Computed values

r2SCAN with spin-orbit coupling run on Ag3SbS4 (#31) finished: VBM spin splitting (r2SCAN) = 0.000 meV, linear-in-k spin-splitting parameter of the valence band edge from r²SCAN = 0.08 eV Å, relative weight of the Rashba component in the r2SCAN valence-band-edge spin texture = 59 %, fraction of the valence-band-edge spin texture along a single axis (r2SCAN) = 99 %, overall single-axis fraction of the VBM spin texture (r2SCAN) = 99 %